crystal & space group & case & method & remark & surface energy [J/m2] & observed \\
\hline
Ga5NPAs3 (010) surface & Cm & 3.8 Å thick layer & PET-OMat-S+D3(BJ) (machine-learned potential) & - & 0.66 & - \\
Nb2CrRuN2 (niobium chromium ruthenium nitride) & P4mm & (110) slab, 4.3 Å thick layer & PBEsol & - & 1.97 & - \\
Na2CoGeO4 & Pc & (010) surface, ending in O over NaCo, O and O & r²SCAN+U & - & 0.70 & - \\
PbGe51 (lead germanide) & R3 & (3-2-12) slab & r2SCAN & may be polar & 1.12 & - \\
monoclinic iron germanide (311) surface & - & - & r2SCAN & - & 1.26 & - \\
Ag5MgBeAl5Te12 (111) surface & C2 & - & r2SCAN & - & 0.37 & - \\
Bi2AsS (0001) surface & R-3m & - & r²SCAN+rVV10 & - & 0.27 & - \\
La3Au4Ge4 (lanthanum gold germanide) & Immm & (121) slab, terminated by Au over Ge & r2SCAN & - & 0.86 & - \\
MnNi2Al3 & P-3m1 & (01-12) surface & r2SCAN & - & 1.59 & - \\
Nb-Fe compound Nb8Fe & Fmmm & (001) slab, 20.5 Å thick layer & PBEsol & - & 2.49 & - \\
Nb-Fe compound Nb7Fe6 & R-3m & (10-11) slab, 12.6 Å thick layer & r2SCAN & - & 2.66 & - \\
Nb3C2N (10-11) surface & P63/mmc & - & r2SCAN & - & 2.11 & - \\
PdB (palladium boride) & Cmcm & (110) slab & r2SCAN & - & 1.28 & - \\
β-AgCuPO4 (001) surface & - & terminated by Cu over 2 O & r2SCAN & - & 0.64 & - \\
lanthanum disilicide (100) surface & P4332 & - & r2SCAN & - & 0.72 & - \\
Pt11Ge6 & C222 & (041) surface & r2SCAN & - & 1.17 & - \\
CdGa2SiN4 (01-12) surface & R-3 & - & r2SCAN & - & 0.98 & - \\
face-centered cubic cadmium (100) surface & - & - & r2SCAN & - & 0.67 & Cd (phase not stated): mean surface energy = 0.67 J/m² (573 K) \\
Sm6CrO12 (samarium chromium oxide) & R-3 & (31-42) slab, without spin polarization & r2SCAN & may be polar & 0.81 & - \\
Y-Ir-Zn compound Y8IrZn2 & C2/m & (110) slab, 9.6 Å thick layer & vdW-DF & doubtful: it includes the strain energy of another functional's geometry & 1.14 & - \\
YTaN2 (yttrium tantalum nitride) & Pnma & (110) slab & r2SCAN & - & 1.81 & - \\
gallium phosphate (112) surface & I-4 & - & r2SCAN & - & 0.99 & - \\
magnesium tetraborate (0001) surface & P6122 & - & r2SCAN & - & 0.51 & - \\
La2Hf2O5S2 (001) surface & I4/mmm & - & r2SCAN & - & 0.42 & - \\